First-principles data

According to r2SCAN+SOC, holes in NaGe2N3 in Cmc21 has a Seebeck coefficient (1e+18 cm⁻³ doping, 600 K) of 813 μV K⁻¹, a Seebeck coefficient (1e+19 cm⁻³ doping, 600 K) of 614 μV K⁻¹, a Seebeck coefficient (1e+20 cm⁻³ doping, 600 K) of 416 μV K⁻¹ and a Seebeck coefficient (1e+21 cm⁻³ doping, 600 K) of 220 μV K⁻¹.

At the HSE06+SOC level, electrons in R-Nb2O5 in C2/m shows a Seebeck coefficient (1e+18 cm⁻³ doping, 600 K) of -560 μV K⁻¹, a Seebeck coefficient (1e+19 cm⁻³ doping, 600 K) of -363 μV K⁻¹, a Seebeck coefficient (1e+20 cm⁻³ doping, 600 K) of -180 μV K⁻¹ and a Seebeck coefficient (1e+21 cm⁻³ doping, 600 K) of -78 μV K⁻¹.

At the HSE06+SOC level, holes in layered perovskite La2Ag2Ti3O10 shows a Seebeck coefficient (1e+18 cm⁻³ doping, 600 K) of 875 μV K⁻¹, a Seebeck coefficient (1e+19 cm⁻³ doping, 600 K) of 676 μV K⁻¹, a Seebeck coefficient (1e+20 cm⁻³ doping, 600 K) of 478 μV K⁻¹ and a Seebeck coefficient (1e+21 cm⁻³ doping, 600 K) of 278 μV K⁻¹.

At the r2SCAN+SOC level, holes in γ-MoC in P-6m2 (remark: The undoped crystal's own electrons and holes change the coefficient by 10 μV/K or more up to 10²¹ per cm³ at 300 K, up to 10²¹ at 600 K and up to 10²¹ at 900 K, and the second set's often at heavier doping and lower temperature too. Those values hang on the overlap, and on giving electrons and holes the same relaxation time. r2SCAN can close a real gap. HSE06 gives these bands no gap) shows a Seebeck coefficient (1e+18 cm⁻³ doping, 600 K) of 11 μV K⁻¹, a Seebeck coefficient (1e+19 cm⁻³ doping, 600 K) of 11 μV K⁻¹, a Seebeck coefficient (1e+20 cm⁻³ doping, 600 K) of 11 μV K⁻¹ and a Seebeck coefficient (1e+21 cm⁻³ doping, 600 K) of 12 μV K⁻¹.

According to r2SCAN+SOC, electrons in K5AuP2 in P63/mmc (remark: The undoped crystal's own electrons and holes change the coefficient by 10 μV/K or more up to 10¹⁸ per cm³ at 900 K, and the second set's often at heavier doping and lower temperature too. Those values hang on the gap, and on giving electrons and holes the same relaxation time. r2SCAN usually makes a gap too narrow. HSE06 gives these bands a gap of 1.23 eV) has a Seebeck coefficient (1e+18 cm⁻³ doping, 600 K) of -450 μV K⁻¹, a Seebeck coefficient (1e+19 cm⁻³ doping, 600 K) of -258 μV K⁻¹ and a Seebeck coefficient (1e+20 cm⁻³ doping, 600 K) of -105 μV K⁻¹.

According to r2SCAN+SOC, electrons in Bi2Ge2S5 in P-3m1 (remark: The undoped crystal's own electrons and holes change the coefficient by 10 μV/K or more up to 10¹⁹ per cm³ at 600 K and up to 10²⁰ at 900 K, and the second set's often at heavier doping and lower temperature too. Those values, of which some even have their sign reversed, hang on the gap, and on giving electrons and holes the same relaxation time. r2SCAN usually makes a gap too narrow. HSE06 gives these bands a gap of 0.62 eV) has a Seebeck coefficient (1e+19 cm⁻³ doping, 600 K) of -287 μV K⁻¹, a Seebeck coefficient (1e+20 cm⁻³ doping, 600 K) of -152 μV K⁻¹ and a Seebeck coefficient (1e+21 cm⁻³ doping, 600 K) of -66 μV K⁻¹.

According to HSE06+SOC, electrons in β-KSiH3 has a Seebeck coefficient (1e+18 cm⁻³ doping, 600 K) of -633 μV K⁻¹, a Seebeck coefficient (1e+19 cm⁻³ doping, 600 K) of -438 μV K⁻¹, a Seebeck coefficient (1e+20 cm⁻³ doping, 600 K) of -262 μV K⁻¹ and a Seebeck coefficient (1e+21 cm⁻³ doping, 600 K) of -135 μV K⁻¹.

At the HSE06+SOC level, holes in LiH2PO4 in Pna21 shows a Seebeck coefficient (1e+18 cm⁻³ doping, 600 K) of 819 μV K⁻¹, a Seebeck coefficient (1e+19 cm⁻³ doping, 600 K) of 621 μV K⁻¹, a Seebeck coefficient (1e+20 cm⁻³ doping, 600 K) of 422 μV K⁻¹ and a Seebeck coefficient (1e+21 cm⁻³ doping, 600 K) of 222 μV K⁻¹.

At the r2SCAN+SOC level, holes in Y2TeS2 in Immm shows a Seebeck coefficient (1e+18 cm⁻³ doping, 600 K) of 676 μV K⁻¹, a Seebeck coefficient (1e+19 cm⁻³ doping, 600 K) of 479 μV K⁻¹, a Seebeck coefficient (1e+20 cm⁻³ doping, 600 K) of 294 μV K⁻¹ and a Seebeck coefficient (1e+21 cm⁻³ doping, 600 K) of 139 μV K⁻¹.

According to HSE06+SOC, electrons in ZnInGaTe2Se2 in P1 has a Seebeck coefficient (1e+18 cm⁻³ doping, 600 K) of -368 μV K⁻¹, a Seebeck coefficient (1e+19 cm⁻³ doping, 600 K) of -190 μV K⁻¹ and a Seebeck coefficient (1e+20 cm⁻³ doping, 600 K) of -105 μV K⁻¹.

According to HSE06+SOC, holes in CaZn2F6 in C2/m has a Seebeck coefficient (1e+18 cm⁻³ doping, 600 K) of 813 μV K⁻¹, a Seebeck coefficient (1e+19 cm⁻³ doping, 600 K) of 614 μV K⁻¹, a Seebeck coefficient (1e+20 cm⁻³ doping, 600 K) of 416 μV K⁻¹ and a Seebeck coefficient (1e+21 cm⁻³ doping, 600 K) of 221 μV K⁻¹.

According to r2SCAN+SOC, holes in CaZnOS in P63mc has a Seebeck coefficient (1e+18 cm⁻³ doping, 600 K) of 662 μV K⁻¹, a Seebeck coefficient (1e+19 cm⁻³ doping, 600 K) of 465 μV K⁻¹, a Seebeck coefficient (1e+20 cm⁻³ doping, 600 K) of 272 μV K⁻¹ and a Seebeck coefficient (1e+21 cm⁻³ doping, 600 K) of 112 μV K⁻¹.

At the HSE06 level, electrons in Dy(OH)2Cl in P21/m shows a Seebeck coefficient (1e+18 cm⁻³ doping, 600 K) of -580 μV K⁻¹, a Seebeck coefficient (1e+19 cm⁻³ doping, 600 K) of -383 μV K⁻¹, a Seebeck coefficient (1e+20 cm⁻³ doping, 600 K) of -197 μV K⁻¹ and a Seebeck coefficient (1e+21 cm⁻³ doping, 600 K) of -71 μV K⁻¹.

According to HSE06+SOC, electrons in chalcopyrite ZnSnAs2 in I-42d has a Seebeck coefficient (1e+18 cm⁻³ doping, 600 K) of -216 μV K⁻¹ and a Seebeck coefficient (1e+19 cm⁻³ doping, 600 K) of -86 μV K⁻¹.

According to HSE06+SOC, electrons in SrSi2B2O8 in Pnma has a Seebeck coefficient (1e+18 cm⁻³ doping, 600 K) of -499 μV K⁻¹, a Seebeck coefficient (1e+19 cm⁻³ doping, 600 K) of -303 μV K⁻¹ and a Seebeck coefficient (1e+20 cm⁻³ doping, 600 K) of -128 μV K⁻¹.

At the r2SCAN+SOC level, holes in CsAuSe3 in C2/c (remark: The undoped crystal's own electrons and holes change the coefficient by 10 μV/K or more up to 10¹⁸ per cm³ at 900 K, and the second set's often at heavier doping and lower temperature too. Those values hang on the gap, and on giving electrons and holes the same relaxation time. r2SCAN usually makes a gap too narrow. HSE06 gives these bands a gap of 1.71 eV) shows a Seebeck coefficient (1e+18 cm⁻³ doping, 600 K) of 635 μV K⁻¹, a Seebeck coefficient (1e+19 cm⁻³ doping, 600 K) of 438 μV K⁻¹, a Seebeck coefficient (1e+20 cm⁻³ doping, 600 K) of 250 μV K⁻¹ and a Seebeck coefficient (1e+21 cm⁻³ doping, 600 K) of 112 μV K⁻¹.

At the HSE06+SOC level, electrons in BaSi2O5 in C2/c shows a Seebeck coefficient (1e+18 cm⁻³ doping, 600 K) of -488 μV K⁻¹, a Seebeck coefficient (1e+19 cm⁻³ doping, 600 K) of -293 μV K⁻¹ and a Seebeck coefficient (1e+20 cm⁻³ doping, 600 K) of -120 μV K⁻¹.

According to HSE06+SOC, holes in AgTaWO6 in R3 has a Seebeck coefficient (1e+18 cm⁻³ doping, 600 K) of 809 μV K⁻¹, a Seebeck coefficient (1e+19 cm⁻³ doping, 600 K) of 611 μV K⁻¹, a Seebeck coefficient (1e+20 cm⁻³ doping, 600 K) of 412 μV K⁻¹ and a Seebeck coefficient (1e+21 cm⁻³ doping, 600 K) of 213 μV K⁻¹.

According to r2SCAN+SOC, holes in Cs2S in Pnma has a Seebeck coefficient (1e+18 cm⁻³ doping, 600 K) of 766 μV K⁻¹, a Seebeck coefficient (1e+19 cm⁻³ doping, 600 K) of 567 μV K⁻¹, a Seebeck coefficient (1e+20 cm⁻³ doping, 600 K) of 370 μV K⁻¹ and a Seebeck coefficient (1e+21 cm⁻³ doping, 600 K) of 180 μV K⁻¹.

According to HSE06+SOC, electrons in AgZn2GaSe4 in Pm has a Seebeck coefficient (1e+18 cm⁻³ doping, 600 K) of -327 μV K⁻¹, a Seebeck coefficient (1e+19 cm⁻³ doping, 600 K) of -151 μV K⁻¹ and a Seebeck coefficient (1e+20 cm⁻³ doping, 600 K) of -51 μV K⁻¹.

According to r2SCAN+SOC, electrons in MgCdS2 in P-4m2 has a Seebeck coefficient (1e+18 cm⁻³ doping, 600 K) of -399 μV K⁻¹, a Seebeck coefficient (1e+19 cm⁻³ doping, 600 K) of -209 μV K⁻¹ and a Seebeck coefficient (1e+20 cm⁻³ doping, 600 K) of -69 μV K⁻¹.

According to r2SCAN+SOC, electrons in CuS2F in C2221 (remark: The undoped crystal's own electrons and holes change the coefficient by 10 μV/K or more up to 10²¹ per cm³ at 300 K, up to 10²¹ at 600 K and up to 10²¹ at 900 K, and the second set's often at heavier doping and lower temperature too. Those values hang on the overlap, and on giving electrons and holes the same relaxation time. r2SCAN can close a real gap. HSE06 gives these bands no gap) has a Seebeck coefficient (1e+18 cm⁻³ doping, 600 K) of -8 μV K⁻¹, a Seebeck coefficient (1e+19 cm⁻³ doping, 600 K) of -8 μV K⁻¹, a Seebeck coefficient (1e+20 cm⁻³ doping, 600 K) of -9 μV K⁻¹ and a Seebeck coefficient (1e+21 cm⁻³ doping, 600 K) of -12 μV K⁻¹.

According to HSE06+SOC, electrons in Bi2O2(SO3) in P1 has a Seebeck coefficient (1e+18 cm⁻³ doping, 600 K) of -567 μV K⁻¹, a Seebeck coefficient (1e+19 cm⁻³ doping, 600 K) of -370 μV K⁻¹, a Seebeck coefficient (1e+20 cm⁻³ doping, 600 K) of -188 μV K⁻¹ and a Seebeck coefficient (1e+21 cm⁻³ doping, 600 K) of -69 μV K⁻¹.

According to r2SCAN+SOC, electrons in HgZnSe2 in I-42d (remark: The undoped crystal's own electrons and holes change the coefficient by 10 μV/K or more up to 10¹⁸ per cm³ at 900 K, and the second set's often at heavier doping and lower temperature too. Those values hang on the gap, and on giving electrons and holes the same relaxation time. r2SCAN usually makes a gap too narrow. HSE06 gives these bands a gap of 0.92 eV) has a Seebeck coefficient (1e+18 cm⁻³ doping, 600 K) of -222 μV K⁻¹ and a Seebeck coefficient (1e+19 cm⁻³ doping, 600 K) of -90 μV K⁻¹.